Simulation summary

| Formula | Symmetry | Theory | Remark | Current spin polarization along the optimal direction [%] | Largest altermagnetic band splitting [eV] | avg. altermagnetic splitting ΔE_avg [eV] |
|---|---|---|---|---|---|---|
| V2MoO6 | P21/c | r²SCAN+U | not an altermagnet | 0.00 | 0.00 | 0.000 |
| NaBaCoH6 | F-43m | r2SCAN | not an altermagnet | 0.00 | 0.00 | 0.000 |